Simulation summary

trigonal LaZrSbO$_{6}$ [P312, no. 149] by DFT (PBEsol) => unit-cell volume (Z = 1) 129.3 Å³
monoclinic LiTi$_{3}$O$_{4}$ [C2/m, no. 12] by DFT (r2SCAN) => unit-cell volume (Z = 2) 146.7 Å³
tetragonal MnMo$_{3}$Co$_{4}$ [I4/mmm, no. 139] by DFT (r2SCAN) => unit-cell volume (16 atoms) 197.2 Å³
Sc2Pb4NbBiO12 [Pmm2] by DFT (r2SCAN) => unit-cell volume (20 atoms) 284.9 Å³